Computed values

| crystal | symmetry | functional | remark | result |
|---|---|---|---|---|
| FePtPdCo | I-4m2 | GGA-PBEsol | - | volume of the conventional unit cell (8 atoms) 104.4 Å³ |
| Na4TeO5 | P-1 | GGA-PBE | - | cell volume (20 atoms) 256.6 Å³ |
| Cr2Si5O12 | C2 | r2SCAN+U | - | cell volume 501.2 Å³; number of formula units Z 2 |
| As2O3 | P-3m1 | SevenNet-l3i5 (machine-learned potential) | doubtful: it relaxed to a cell whose proportions differ from the given one's by over 8% | conventional cell volume (5 atoms) 54.85 Å³ |
| CsInBr2 | C2/c | PET-OMAD-S (machine-learned potential) | - | conventional cell volume 645.8 Å³; number of formula units Z 4; volume per atom 40.36 Å³ |
| OsSbSe | P2_1/c | r2SCAN+rVV10 | - | unit cell volume (Z = 4) 239.4 Å³; volume per atom 19.95 Å³ |
| SrTiO3 | R3m | BLYP | - | volume of the unit cell (hexagonal axes, 15 atoms) 191.6 Å³ |
| MgGa2PbAs4 | I-42m | r2SCAN+rVV10 | - | unit cell volume 407.5 Å³; number of formula units Z 2; volume per atom 25.47 Å³ |
| Rb5LiC36F6 | Pm | r2SCAN+rVV10 | - | unit cell volume (48 atoms) 574.6 Å³; volume per atom 11.97 Å³ |
| BeZnSnGeP4 | I-4 | PET-OMAD-S (machine-learned potential) | - | volume of the unit cell 313.5 Å³; number of atoms in the cell 16 |
| Sc2TaWC4 | P2/m | r2SCAN meta-GGA | - | volume of the unit cell 91.04 Å³; number of formula units Z 1 |
| ZnNi2ZrO5 | P3 | r2SCAN+U | - | conventional cell volume (Z = 3) 289.7 Å³ |
| MgBeC | F-43m | PET-MAD-S 1.6 (machine-learned potential) | - | conventional cell volume (Z = 4) 119.1 Å³ |
| MgZrIrAl | F-43m | r2SCAN+rVV10 | - | volume of the conventional unit cell (Z = 4) 263.2 Å³; volume per atom 16.45 Å³ |
| SrMgTi2O6 | Fm-3m | GGA-PBEsol | - | unit cell volume 456.9 Å³; number of atoms in the cell 40; volume per atom 11.42 Å³ |
| CdAlH5 | Immm | HSE06 hybrid DFT | - | unit cell volume (14 atoms) 149.2 Å³ |
| Li5BiO5 | C2/m | r2SCAN meta-GGA | - | unit cell volume (Z = 2) 231.2 Å³; volume per atom 10.51 Å³ |
| LiCu4As2 | R-3m | r2SCAN meta-GGA | - | unit cell volume (hexagonal axes) 310.2 Å³; number of formula units Z 3; volume per atom 14.77 Å³ |
| GaCdInO4 | R3m | GGA-PBE | - | volume of the conventional unit cell (hexagonal axes, 21 atoms) 278.1 Å³; volume per atom 13.24 Å³ |
| BiCu3O6 | Cmmm | r2SCAN meta-GGA | - | volume of the conventional unit cell 223.8 Å³; number of atoms in the cell 20; volume per atom 11.19 Å³ |
| TlCu2O4 | I41/a | r2SCAN+U+rVV10 | - | unit cell volume 302.4 Å³; number of atoms in the cell 28 |
| Nb2S5 | C2/c | r2SCAN meta-GGA | - | volume of the unit cell (Z = 4) 637.7 Å³; volume per atom 22.77 Å³ |
| Hg2SiTe4 | I-4 | r2SCAN+rVV10 | - | unit cell volume 448.7 Å³; number of formula units Z 2 |
| Al2PSb | P3m1 | PBEsol+D3 | - | conventional cell volume 98.20 Å³; number of atoms in the cell 4; volume per atom 24.55 Å³ |
| InGaAl10N6P6 | P1 | GGA-PBEsol | - | cell volume V 364.5 Å³; number of formula units Z 1 |
| Nb | Fm-3m | GGA-PBE | - | cell volume (4 atoms) 74.92 Å³ |
| NaLiTaNbO6 | R3 | MACE-MPA-0 (machine-learned potential) | - | cell volume V (hexagonal axes) 354.9 Å³; number of atoms in the cell 30 |
| Y8IrZn2 | C2/m | GGA-PBEsol | - | volume of the conventional unit cell 561.0 Å³; number of formula units Z 2; volume per atom 25.50 Å³ |
| PbZnS2 | R3m | GGA-PBEsol | - | conventional cell volume (hexagonal axes) 305.4 Å³; number of atoms in the cell 12; volume per atom 25.45 Å³ |
| CsPdF4 | P4/mbm | r2SCAN meta-GGA | - | volume of the conventional unit cell 207.7 Å³; number of atoms in the cell 12; volume per atom 17.31 Å³ |
| SbH | P2_1/m | rev-vdW-DF2 | doubtful | unit cell volume 85.38 Å³; number of atoms in the cell 4 |
| K2AcBiTe4 | P2/m | HSE06 hybrid DFT | - | unit cell volume (8 atoms) 316.2 Å³ |